First-principles data

1. antifluorite Rb$_2$O (space group Fm$\bar{3}$m): DFT (r2SCAN) heat of formation -1.03 eV per atom; vs observed: formation enthalpy = -339 kJ/mol, or -1.171 eV/atom (298 K)
2. monoclinic ordered MnAl$_{1.5}$Ga$_{1.5}$ (space group P2/m): PET-OMat-S (machine-learned potential) heat of formation -0.13 eV per atom
3. Ti5Rh6Al (space group Immm): DFT (r2SCAN) heat of formation -0.89 eV per atom
4. RbCuIn6 (space group P4/mmm): DFT (r2SCAN) heat of formation -0.15 eV per atom